[r2SCAN] monoclinic AgMgZnF₆ (C2/c): energy above hull = 47 meV/atom, cohesive energy = 3.80 eV/atom, density = 4.61 g/cm³
[r2SCAN+rVV10] K4SrBr6 (R-3c): energy above hull = 37 meV/atom, cohesive energy = 3.39 eV/atom, density = 3.14 g/cm³
[r2SCAN+rVV10] tetragonal KAg₂PSe₄ (I4̄2m): energy above hull = 2 meV/atom, cohesive energy = 3.16 eV/atom, density = 4.93 g/cm³
[r2SCAN+rVV10] rhombohedral K₄InI₅ (R3̄m): energy above hull = 17 meV/atom, cohesive energy = 2.80 eV/atom, density = 3.52 g/cm³, formation energy with spin-orbit coupling = -1.427 eV/atom
[r2SCAN+rVV10] orthorhombic LiTl₂SrI₅ (Cmc2₁): energy above hull = 6 meV/atom, cohesive energy = 3.00 eV/atom, density = 5.48 g/cm³, formation energy with spin-orbit coupling = -1.224 eV/atom
[r2SCAN+rVV10] monoclinic C₁₈H₁₆BNO₄ (Cc): energy above hull = 188 meV/atom, cohesive energy = 5.25 eV/atom, density = 1.44 g/cm³
[r2SCAN+U] tetragonal Cu₄Te₅O₁₂Cl₄ (P4/n): energy above hull = 0.0 meV/atom, density = 4.91 g/cm³, formation energy with spin-orbit coupling = -1.023 eV/atom
[r2SCAN+U] monoclinic CaLa₃Mn₄O₁₀ (Pc): energy above hull = 35 meV/atom, density = 5.53 g/cm³
[r2SCAN] KPu(SO4)2 (P-1): energy above hull = 0.0 meV/atom, cohesive energy = 4.91 eV/atom, density = 5.00 g/cm³, formation energy with spin-orbit coupling = -2.169 eV/atom
[r2SCAN] trigonal TlCr₂RhO₈ (P3̄m1): energy above hull = 33 meV/atom, cohesive energy = 4.63 eV/atom, density = 4.72 g/cm³, formation energy with spin-orbit coupling = -1.509 eV/atom
[r2SCAN] tetragonal Li₂NpPuF₈ (I4̄): energy above hull = 51 meV/atom, cohesive energy = 5.29 eV/atom, density = 6.73 g/cm³, formation energy with spin-orbit coupling = -3.778 eV/atom
[r2SCAN+rVV10] orthorhombic EuHgSnS₄ (Ama2): energy above hull = 62 meV/atom, cohesive energy = 3.69 eV/atom, density = 5.70 g/cm³, formation energy with spin-orbit coupling = -0.986 eV/atom [expt.: EuHgSnS4 (orthorhombic): density 5.599 g/cm³ (single crystal, calculated from X-ray cell)]
[r2SCAN] monoclinic Y₄C₇ (P2₁/c): energy above hull = 0.0 meV/atom, cohesive energy = 6.79 eV/atom, density = 4.59 g/cm³
[r2SCAN] tetragonal Sr₂SeO₅ (I4mm): energy above hull = 89 meV/atom, cohesive energy = 4.60 eV/atom, density = 4.67 g/cm³
[r2SCAN] hexagonal YScO₃ (P6₃cm): energy above hull = 24 meV/atom, cohesive energy = 7.18 eV/atom, density = 4.52 g/cm³ [expt.: YScO3 (perovskite, Pnma): density 4.931 g/cm³ (from unit-cell volume)]
[r2SCAN] MgGaAlS4 (I-4): energy above hull = 8 meV/atom, cohesive energy = 4.09 eV/atom, density = 2.67 g/cm³
[r2SCAN+rVV10] C4H7NO5 (P212121): energy above hull = 144 meV/atom, cohesive energy = 4.63 eV/atom, density = 1.83 g/cm³
[r2SCAN+U+rVV10] CsErMnCl6 (P312) (remark: 4f levels left out): energy above hull = 37 meV/atom, density = 3.18 g/cm³, net moment without 4f moments = 5 μB per formula unit
[r2SCAN+rVV10] monoclinic Tl₂CeBiS₄ (P2/m): energy above hull = 2 meV/atom, cohesive energy = 4.08 eV/atom, density = 6.70 g/cm³, formation energy with spin-orbit coupling = -1.009 eV/atom
[r2SCAN] orthorhombic DyAsTe (Pnma) (remark: 4f levels left out): energy above hull = 0.0 meV/atom, density = 8.01 g/cm³, formation energy with spin-orbit coupling = -1.357 eV/atom
[r2SCAN+rVV10] hexagonal Eu₂AtBr₃ (P6₃mc): energy above hull = 62 meV/atom, density = 5.53 g/cm³, formation energy with spin-orbit coupling = -2.049 eV/atom
[r2SCAN+rVV10] RbTlIBr (P4/mmm): energy above hull = 59 meV/atom, cohesive energy = 2.82 eV/atom, density = 4.91 g/cm³, formation energy with spin-orbit coupling = -1.247 eV/atom
[r2SCAN+U] orthorhombic Ce₂AcUO₈ (Pmmm): energy above hull = 49 meV/atom, density = 8.55 g/cm³
[r2SCAN+rVV10] monoclinic Cs₃Rb₂NpS₆ (C2/m): energy above hull = 123 meV/atom, cohesive energy = 3.60 eV/atom, density = 4.10 g/cm³, formation energy with spin-orbit coupling = -1.345 eV/atom
[r2SCAN+rVV10] monoclinic C₆H₈N₄O₄ (Cc): energy above hull = 383 meV/atom, cohesive energy = 4.58 eV/atom, density = 1.74 g/cm³
[r2SCAN+U+rVV10] trigonal NaBiMnCl₆ (P3̄1c): energy above hull = 0.0 meV/atom, density = 3.55 g/cm³, formation energy with spin-orbit coupling = -1.471 eV/atom
[r2SCAN] Na2Sc3Cl8 (Cm): energy above hull = 30 meV/atom, cohesive energy = 4.05 eV/atom, density = 2.46 g/cm³
[r2SCAN+rVV10] monoclinic C₁₅H₁₀CdO₆ (P2/c): energy above hull = 177 meV/atom, cohesive energy = 5.33 eV/atom, density = 2.16 g/cm³
[r2SCAN+rVV10] H2TeCl6 (C2/c): energy above hull = 21 meV/atom, cohesive energy = 2.38 eV/atom, density = 2.59 g/cm³, formation energy with spin-orbit coupling = -0.700 eV/atom
[r2SCAN+rVV10] orthorhombic RbErZnS₃ (Cmcm) (remark: 4f levels left out): energy above hull = 2 meV/atom, density = 4.63 g/cm³
[r2SCAN+U+rVV10] rhombohedral Cs₃HgMn₂Cl₉ (R3̄m): energy above hull = 9 meV/atom, density = 4.05 g/cm³, formation energy with spin-orbit coupling = -1.788 eV/atom
[r2SCAN] YAg2ScO4 (P-3m1): energy above hull = 41 meV/atom, cohesive energy = 5.61 eV/atom, density = 5.67 g/cm³